{"formula": "trigonal ScSiTe3", "sg": "P-31m, No. 162", "case": "temperature: 300", "xc": "self-consistent phonons (a learned potential corrected by r2SCAN+rVV10, on DFT's structure as the potential relaxed it when warm)", "lowest static frequency in the superlattice at 300 K by SCPH in a potential corrected to r2SCAN [cm⁻¹]": 6, "static frequency of the softest mode that doubles the cell at 300 K by SCPH in a potential corrected to r2SCAN [cm⁻¹]": 6, "static frequency of the lowest optical mode at Γ at 300 K by SCPH in a potential corrected to r2SCAN [cm⁻¹]": 58, "anharmonicity σ at 300 K by SCPH in a potential corrected to r2SCAN+rVV10": 0.19, "vibrational free energy at 300 K by SCPH in a potential corrected to r2SCAN [meV per atom]": -33.3, "vibrational entropy at 300 K by SCPH in a potential corrected to r2SCAN [J/(mol K)]": 188.0}